Simulation summary

r²SCAN+rVV10 run on CrHo₂O₂S₄ in P2₁/c finished: mass density = 6.08 g cm⁻³, decomposition energy ΔEd (compound minus competing phases) = 140 meV per atom, D(EF) = 0.29 per eV per atom
r²SCAN run on AlAuLaZn₂ in Imm2 finished: ε2^inter(0.5 eV) = 60, ε2^inter(0.75 eV) = 55, ε2^inter(1 eV) = 42, ε2^inter(1.25 eV) = 22, ε2^inter(1.5 eV) = 18, ε2^inter(2 eV) = 15